{"compound": "ZnHg2S2Se", "space_group": "P3m1", "method": "Stillinger-Weber (force field)", "unit cell volume [Å³]": 144.3, "number of formula units Z": 1}
{"compound": "PbZrO4", "space_group": "P2/c", "method": "PBE0", "unit-cell volume (Z = 2) [Å³]": 155.8}
{"compound": "LaTa2B2C", "space_group": "I4/mmm", "method": "r2SCAN", "conventional cell volume [Å³]": 181.8, "number of formula units Z": 2}
{"compound": "Pb3ZnS2Se2", "space_group": "R3m", "method": "LDA", "unit cell volume (hexagonal axes, Z = 3) [Å³]": 573.0}